{"formula": "InP (indium(III) phosphide)", "case": "Se_P, at the defect's most favorable μ limit", "xc": "r2SCAN+rVV10 with HSE06 band edges", "remark": "further charges may be stable", "formation energy at the VBM for charge state +1 [eV]": -0.78, "formation energy at the VBM for charge state 0 [eV]": 0.63}
{"formula": "RbKNaCl3", "sg": "P21/m", "xc": "r2SCAN+rVV10", "electric field gradient Vzz at Rb [×10²¹ V/m²]": 1.61, "asymmetry parameter of the electric field gradient at Rb": 0.23, "unsigned quadrupole coupling constant (QCC) of Rb [MHz]": 5.19, "highest pure quadrupole resonance frequency of rubidium [MHz]": 2.62, "electric field gradient Vzz at K [×10²¹ V/m²]": -0.83, "asymmetry parameter of the electric field gradient at K": 0.23}
{"formula": "ordered AlAs0.5Sb0.5", "sg": "P3m1", "case": "(10-10) in-plane biaxial strain of -1.2%", "xc": "LDA", "volume [A^3/atom]": 24.9}
{"formula": "Ga3Co4Ge", "sg": "P4/mmm", "case": "uniaxially strained by +1% along [110], zero transverse strain", "xc": "PBEsol+DMFT", "largest screened d-shell local moment in the paramagnetic phase [μB]": 0.321, "instantaneous d-shell moment (maximum over sites) [μB]": 1.386, "quasiparticle mass enhancement": 1.589}
{"formula": "CoAgRbCl6", "sg": "C2", "xc": "r2SCAN+U+rVV10 shifted to the HSE06 gap", "computed optical absorption onset relative to Eg [eV]": 0.22, "direct-transition absorption onset at α = 10 × 10⁴ cm⁻¹ [eV]": 1.99, "absorption coefficient at 589 nm from direct transitions [per μm]": 23, "maximum theoretical PV efficiency for a 0.5-micrometer-thick absorber (direct absorption only) [%]": 26.7}
{"formula": "KI (potassium iodide)", "sg": "Fm-3m", "xc": "r2SCAN+rVV10 and r2SCAN", "mean LO phonon frequency ωLO [meV]": 18}
{"formula": "Bi2GeTe4", "sg": "R3m", "xc": "r2SCAN+rVV10", "magnetic moment [μB/atom]": 0.00}
{"formula": "amorphous Sb31Ge20S49", "xc": "r2SCAN+rVV10", "remark": "a learned potential made the glass", "density ρ [g/cm³]": 4.150, "Young modulus [GPa]": 25.009, "average number of nearest neighbors per atom": 2.740, "average distance between bonded atoms [Å]": 2.474, "formation energy per atom [eV atom⁻¹]": -0.154}
{"formula": "YFe4Sb2", "sg": "P42/mnm", "xc": "r2SCAN", "magnetic moment [μB/atom]": 1.51}
{"formula": "CaRbCsF4", "sg": "I4mm", "xc": "r2SCAN", "volume [A^3/atom]": 20.5}
{"formula": "Mo4GaLi2Cs3O16", "sg": "I-42d", "xc": "r2SCAN", "conduction-band effective mass parallel to the ab plane [mₑ]": 5.8, "electron m* (∥ c) [mₑ]": 2.4}
{"formula": "spinel cobalt manganite", "xc": "HSE06", "high-frequency dielectric constant": 4.88, "refractive index": 2.21, "double refraction": 0.295, "reflectivity below the band gap": 0.142, "electronic polarizability αe [Å³ per formula unit]": 10.3}